| Crystal | Symmetry | Method | E_f [eV per atom] |
|---|---|---|---|
| Pb7Th3Si6O25 | P1, triclinic | r²SCAN | -2.7 |
| Mg4Al3Ge4 | C2/m, monoclinic | PBEsol | -0.1 |